Formula; Symmetry; Case; Method; Remark; Result
orthorhombic Rh-Cu-Zn compound RhCuZn6; Pmm2, orthorhombic; -; r2SCAN; -; "unscreened plasma energy of the conduction electrons 6.32 eV; lowest unscreened intraband plasma energy over electric-field directions 4.90 eV; lowest plasmon energy ħω_pl 13.80 eV; plasmonic quality factor −ε1/ε2 at 633 nm 0.56; absorptance averaged over the solar spectrum in the opaque limit 32 %; daylight transmittance of a 10 nm film 27 %"
C8H6N2O2Te4; P-1; -1% biaxial strain in the (010) plane; rVV10; -; mean atomic volume 14.4 Å3/atom
rhombohedral FeCrO3 (iron chromium oxide); R3c, rhombohedral; temperature: 300; Boltzmann equation in the hybrid HSE06; without scattering by spins; "Tr(κph)/3 at 300 K at the HSE06 level 20.5 W m-1 K-1; lowest principal lattice thermal conductivity (LTC) at 300 K from an HSE06 phonon BTE calculation 19.86 W m-1 K-1; κL anisotropy (max/min) at 300 K from the HSE06 phonon BTE 1.10"
tetragonal MgAl2Te4 (magnesium aluminum telluride); I-4, tetragonal; -; r2SCAN with spin–orbit coupling; -; "valence-band spin splitting 24 meV; α (VB spin splitting) 0.05 eV Å; CB spin splitting 0.00 meV; k-linear conduction-band spin-splitting coefficient 0.06 eV Å"
Mg2HfSnO6; R3; -; r2SCAN; -; "C11 316 GPa; C12 123 GPa; C13 106 GPa; C33 284 GPa; C44 104 GPa; C14 2.9 GPa"
In2Au4PBi; I4/mmm; -; r2SCAN; -; ΔEf 0.01 eV/atom
Na2InGaSe4; I-4; -; PBEsol; -; theoretical lowest direct band-gap energy E_dir 1.558 eV
Ba2BiSbO6(0001)/Na2S(111) junction; -; -; r2SCAN+rVV10 with HSE06 band edges; -; hole barrier from the film into the substrate 0.53 eV
orthorhombic Na2ZnAlF7 (sodium zinc aluminum fluoride); Imma, orthorhombic; -; r2SCAN shifted to the HSE06 gap; -; "zero-frequency electronic refractive index 1.37; electronic contribution to the dielectric constant 1.89; refractive index at 589 nm 1.38; Δn (long-wavelength limit) 0.003; birefringence at 589 nm 0.003; Vd 120"
K3ScNp2Te6; C2/m; -; r2SCAN+rVV10 shifted to the HSE06 gap; -; "refractive index at 589 nm nearly normal to the ab plane 2.67; refractive index n at 27° from [100] (λ = 589 nm) 3.28; index of refraction at 589 nm along a principal axis tilted 27° from b 3.75"
orthorhombic La3Ga2Ge3 (lanthanum gallium germanide); Cmcm, orthorhombic; -; r2SCAN; -; "abs. cross section per particle volume (small sphere in water, 400–700 nm) 12 μm²/μm³; abs. cross section per particle volume (small sphere in water, 700–1350 nm) 5.1 μm²/μm³"
tetragonal Nb-W compound Nb5W2; I4/mmm, tetragonal; -; r2SCAN; -; "Fermi-level density of states g(EF) in the presence of SOC 0.99 per eV per atom; E_coh (SOC) 6.72 eV/atom"
triclinic LiEu4Ti3O12 (lithium europium titanium oxide); P-1, triclinic; -; r2SCAN; -; "5d-projected local density of states at the Fermi level per eV per europium atom 0.021; 4f-projected local density of states at the Fermi level per eV per europium atom 3.16; 3d-projected local density of states at the Fermi level per eV per titanium atom 0.034; 2p-projected local density of states at the Fermi level per eV per oxygen atom 0.072"
monoclinic Ta2NiGe (tantalum nickel germanide); P2_1/m, monoclinic; (001)-oriented surface, 13.1 Å thick layer; HSE06; -; near-Fermi-level density of states (DOS, window half-width ≈ 0.2 eV) 0.479 states/eV per atom
rhombohedral B2 Ge1 Mg1 O6; R-3, rhombohedral; ε_biax = +4.5% in the (11-20) plane, all other strains zero; PBEsol; -; "wavenumber of the lowest-lying optical phonon at the Brillouin zone centre (negative if imaginary) 189.3 1/cm; average ε∞ 3.433; directionally averaged long-wavelength refractive index 1.853"
tetragonal B1 C1 Co2 In2 Ni4; I4/mmm, tetragonal; -; SevenNet-l3i5 (machine-learned potential); -; mean atomic volume 11.6 Å3/atom